Simulation summary

With r2SCAN, we obtain for LaPdCuAu in R3m, #160 an energy width ΔE of the hyperbolic window of 0.00 eV and a mean imaginary dielectric constant ε₂ due to interband transitions at wavelengths of 800 to 2500 nm of 38. With r2SCAN, we obtain for LaMnC<sub>2</sub> in Amm2, #38 an energy width ΔE of the hyperbolic window of 0.10 eV and a mean imaginary dielectric constant ε₂ due to interband transitions at wavelengths of 800 to 2500 nm of 6.4. Calculations on SrMgIn<sub>6</sub> in P4/mmm, #123 with r2SCAN yield an energy width ΔE of the hyperbolic window of 0.00 eV and a mean imaginary dielectric constant ε₂ due to interband transitions at wavelengths of 800 to 2500 nm of 48. Calculations on Y<sub>3</sub>Pt<sub>4</sub>Ga<sub>7</sub> in C2/m, #12 with r2SCAN yield an energy width ΔE of the hyperbolic window of 0.00 eV and a mean imaginary dielectric constant ε₂ due to interband transitions at wavelengths of 800 to 2500 nm of 48. With r2SCAN, we obtain for Ca<sub>2</sub>GaSi in Amm2, #38 an energy width ΔE of the hyperbolic window of 0.38 eV and a mean imaginary dielectric constant ε₂ due to interband transitions at wavelengths of 800 to 2500 nm of 7.1. With r2SCAN, we obtain for Ag4Al3 in Cm an energy width ΔE of the hyperbolic window of 0.00 eV and a mean imaginary dielectric constant ε₂ due to interband transitions at wavelengths of 800 to 2500 nm of 61. With r2SCAN, we obtain for Ni<sub>5</sub>GeP in P4/mmm, #123 an energy width ΔE of the hyperbolic window of 0.00 eV and a mean imaginary dielectric constant ε₂ due to interband transitions at wavelengths of 800 to 2500 nm of 45. With r2SCAN, we obtain for Sc<sub>4</sub>HfCu<sub>5</sub> in P4/mmm, #123 an energy width ΔE of the hyperbolic window of 0.00 eV and a mean imaginary dielectric constant ε₂ due to interband transitions at wavelengths of 800 to 2500 nm of 28.